Calculated properties

r²SCAN+rVV10 gives C<sub>13</sub>H<sub>9</sub>Cu<sub>2</sub>IN<sub>4</sub> [P2<sub>1</sub>/m] an electron effective mass of 1.90 m_e.

r2SCAN gives Rb<sub>2</sub>AgBiCl<sub>6</sub> (rubidium silver bismuth chloride) [Fm-3m] an electron effective mass of 0.38 m_e.

r²SCAN+rVV10 gives C<sub>10</sub>H<sub>6</sub>N<sub>2</sub>S<sub>3</sub> [P2<sub>1</sub>] an electron effective mass of 4.90 m_e.

r²SCAN+rVV10 predicts that K2BaCeS4 [Imma] has an electron effective mass of 23.00 m_e.

r2SCAN gives Tl3CdNp2O9 [P-3m1] an electron effective mass of 19.00 m_e.

r2SCAN predicts that AlRhNpO<sub>6</sub> [P4<sub>2</sub>nm] has an electron effective mass of 4.80 m_e.

r²SCAN+rVV10 gives C<sub>12</sub>H<sub>16</sub>O<sub>2</sub> [P-1] an electron effective mass of 3.50 m_e.

SOGGA predicts that BaTl2Se2O8 [R-3m] has an electron effective mass of 0.53 m_e.